DFT results

When the (01-12) surface of NaSr3TaO6 (R-3c) (outermost layer a half layer of NaSr, subsurface O, from the bulk band edges) is calculated with HSE06, the valence band maximum below the vacuum level is 3.89 eV.
When the (011) surface of SrLuCuSe3 (Cmcm) (outermost layer Cu, subsurface Se, from the bulk band edges) is calculated with r2SCAN, the valence band maximum below the vacuum level is 5.34 eV.